SnCdS2 (P4mm) by rev-vdW-DF2 -> unit cell volume 97.47 Å³, number of atoms in the cell 4, volume per atom 24.37 Å³
Suzuki phase Li₆MgBr₈ by PBE -> unit-cell volume 1371 Å³, number of formula units Z 4